Simulation summary

| Formula | Symmetry | Method | Result |
|---|---|---|---|
| hexagonal Ga$_{2}$In$_{7}$Ni$_{9}$ | No. 191 | r2SCAN meta-GGA | energy of formation -0.26 eV/atom |
| monoclinic Sc$_{5}$RbTe$_{8}$ | No. 12 | r2SCAN+rVV10 | electrons per atom (filled shells, Te 5p) 4.7; band centre from the valence band top (filled shells, Te 5p) -2.41 eV |